{"formula": "Ag₂SiS₃", "sg": "No. 9", "xc": "r2SCAN+rVV10", "magnetic moment per atom [Bohr magnetons per atom]": 0.00}
{"formula": "La₄ZnTe₃", "sg": "No. 221", "case": "element: Zn", "xc": "r2SCAN+rVV10, harmonic", "RMS displacement of Zn along one axis at 298 K (r2SCAN) [Å]": 0.119}